First-principles data

Cu2Zn3 in R-3m by MS-B86bl -> mean atomic volume 12.8 A^3/atom
Y2CoAl4Si2 in I4/mmm by DFT (r2SCAN) -> shortest Co–Al distance 2.41 Å, shortest Al–Si distance 2.73 Å, shortest Y–Si distance 2.93 Å